Calculated properties

Compound & Space group & System & Method & Remark & Result \\
\hline
PtSSe & P3m1 & biaxial ε_∥ = -1.5%, (0001) plane & rev-vdW-DF2 & - & volume 19.4 Å³ per atom \\
CuAlTeSe & I2_12_12_1 & hole transport & HSE06 + spin-orbit coupling & - & highest power factor over relaxation time (300 K) 11 ×10¹⁰ W/(m K² s); highest power factor over relaxation time (600 K) 36 ×10¹⁰ W/(m K² s); highest power factor over relaxation time (900 K) 59 ×10¹⁰ W/(m K² s) \\
GaAl3As2Sb2 & P-4m2 & neutral vacant Ga site (Va_Ga), 32-atom host supercell & HSE06 & - & theoretical widest gap near the Fermi level 0.842 eV; theoretical gap between filled and empty levels 0.000 eV \\
Pd4Pt3Cu2 & C2/m & - & r²SCAN & - & elastic constant (C46) -0.2 GPa \\
epsilon-Fe2N-type tungsten semicarbide & - & - & r²SCAN & - & bulk modulus 354 GPa \\
BiRhS & P2_13 & vacant S site (Va_S), defect formation energy minimized over growth conditions & r2SCAN with HSE06 band edges & - & formation energy with Fermi level in mid gap 1.69 eV \\
Cu3AsSe3S & Cm & - & r2SCAN + spin-orbit coupling & The undoped crystal's own electrons and holes change the coefficient by 10 μV/K or more up to 10²¹ per cm³ at 300 K, up to 10²¹ at 600 K and up to 10²¹ at 900 K, and the second set's often at heavier doping and lower temperature too. Those values hang on the overlap, and on giving electrons and holes the same relaxation time. r2SCAN can close a real gap. HSE06 gives these bands no gap & undoped carriers of each sign (300 K) 5.1e+20 per cm³; undoped carriers of each sign (600 K) 6e+20 per cm³; undoped carriers of each sign (900 K) 7.5e+20 per cm³ \\
spinel ZnSc2Se4 & - & - & r²SCAN & - & volume 23.8 Å³ per atom \\
La2SeO5 & Aem2 & - & TPSSh & - & theoretical smallest direct gap 4.623 eV \\
Mg6CdZnO8 & P4/mmm & electrons & HSE06 + spin-orbit coupling & - & Seebeck coefficient at 600 K (doping 1e+18 per cm³) -443 μV/K; Seebeck coefficient at 600 K (doping 1e+19 per cm³) -250 μV/K; Seebeck coefficient at 600 K (doping 1e+20 per cm³) -90 μV/K \\
V4FeRu3 & Pmmm & - & r²SCAN & - & permittivity at 633 nm (ε1) 9.0; permittivity at 633 nm (ε2) 29 \\
P2Se3 (diphosphorus triselenide) & C2/m & - & r2SCAN+rVV10 & - & formation energy 0.01 eV per atom \\